Calculated properties

compound	symmetry	theory	remark	result
LiAg$_2$IrF$_8$	P2/m	r2SCAN+rVV10	-	magnetic moment per formula unit 0.00 μB
KC$_7$Bi$_3$	P6/m	r2SCAN+rVV10	-	magnetic moment per formula unit 0.00 μB
La$_2$AcTa$_3$O$_{12}$	Cmc2$_1$	r²SCAN	-	magnetic moment 0.00 μB/formula unit
RuNi$_6$Cu$_5$	Immm	r²SCAN	another spin order may be lower	magnetic moment 4.45 μB/formula unit
monoclinic indium orthotantalate	-	r2SCAN+rVV10	-	magnetic moment per formula unit 0.00 μB
LiMn$_6$In$_3$Sb$_3$	P-6m2	PBE	another spin order may be lower	total magnetic moment 14.14 μB per formula unit
PuRhIn	P-62m	PBEsol	not the ground state	total magnetic moment 5.21 μB/formula unit
MgZnSb$_4$	P2$_1$/c	r2SCAN+rVV10	-	total spin moment 0.00 μB/formula unit
chromium monosilicide	Pm-3m	r²SCAN	another spin order may be lower	magnetic moment per formula unit 1.89 μB
CsLiMn2As2	P4mm	HSE06	-	magnetic moment 0.00 μB/formula unit
Ir3VO8	Cmmm	PBEsol	another spin order may be lower	magnetic moment 0.61 μB/formula unit
MgGa2TiO6	P-1	r2SCAN+rVV10	-	net magnetic moment 0.00 μB per formula unit
DyCr$_2$Si$_2$C	P4/mmm	PBEsol	4f moments left out; the magnetic order is undecided	total magnetic moment per formula unit 0.95 μB
Cs$_2$NaLiMn$_2$Te$_4$	C222	PBEsol	not the ground state	net magnetic moment per formula unit 10.0 μB
GdMoN3	Cmcm	PBEsol+SOC	another spin order may be lower	total spin moment 6.95 μB/formula unit
ZrV$_3$Ru$_4$	Im-3m	HSE06	another spin order may be lower	net moment 3.20 μB/formula unit
Lu$_2$VCrO$_6$	P4/mmm	PBEsol	another spin order may be lower	net magnetic moment per formula unit 4.22 μB
CaNiGaGe	Cmcm	r²SCAN	-	magnetic moment 0.00 μB per formula unit
K$_4$P$_2$O$_6$·4H$_2$O	Cc	r²SCAN	-	magnetic moment 0.00 μB/formula unit
disodium tellurate	Pbcn	HSE06	-	net magnetic moment 0.00 μB per formula unit
Rb$_2$Nb$_4$Cr$_2$O$_{13}$	C2/m	PBE+U	-	total spin moment per formula unit 0.00 μB
Ga$_{14}$AlVO$_{24}$	P1	r²SCAN	the magnetic order is undecided	net magnetic moment 2.0 μB/formula unit
Zr2NS2	P-3m1	r²SCAN	-	total spin moment 0.00 μB per formula unit
chromium diantimonide	Pnnm	r2SCAN+D3	D3 may have made this false; in its own antiferromagnetic order	magnetic moment per formula unit 0.00 μB